Calculated properties

At the r2SCAN meta-GGA level, Cr21Mo2C6 [Fm-3m] shows a volume of the unit cell of 1228 Å³ and a number of atoms in the cell of 116.